Computed values

monolayer TiNBr stacked on monolayer GaSe was studied in r2SCAN+rVV10 with HSE06 band edges (remark: this method failed a lab check: barrier for holes), where its hole barrier from the lower sheet into the upper equals 0.597 eV.
MgI2 on ZrS3 was studied in r2SCAN+rVV10 with HSE06 band edges (remark: this method failed a lab check: barrier for holes), where its hole barrier from the lower sheet into the upper equals 0.124 eV.
Within r2SCAN+rVV10 with HSE06 band edges, monolayer MoS2 stacked on monolayer WS2 (remark: this method failed a lab check: barrier for holes) is found to have a hole barrier from the lower sheet into the upper of 0.386 eV.
Within r2SCAN+rVV10 with HSE06 band edges, CH on ZrSe2 (remark: unreliable, as it has next to no gap; this method failed a lab check: barrier for holes) is found to have a hole barrier from the lower sheet into the upper of -0.275 eV.
SnS on WSe2 was studied in r2SCAN+rVV10 with HSE06 band edges (remark: this method failed a lab check: barrier for holes), where its hole barrier from the lower sheet into the upper equals -0.152 eV.
monolayer ZrSeS stacked on monolayer HfSe2 was studied in r2SCAN+rVV10 with HSE06 band edges (remark: this method failed a lab check: barrier for holes), where its hole barrier from the lower sheet into the upper equals 0.357 eV.
monolayer ZrSeS stacked on monolayer ZrS2 was studied in r2SCAN+rVV10 with HSE06 band edges (remark: this method failed a lab check: barrier for holes), where its hole barrier from the lower sheet into the upper equals -0.743 eV.